Calculated properties

- monoclinic RbNiF4 (rubidium nickel fluoride) (P2_1/c, #14): r2SCAN+U (remark: the magnetic order is undecided) net magnetisation 1.00 μB per formula unit